First-principles data

## CaMg₂CdSe₄ (space group No. 69)
MACE-MPA-0 (machine-learned potential) results
ΔE_f: -1.21 eV/atom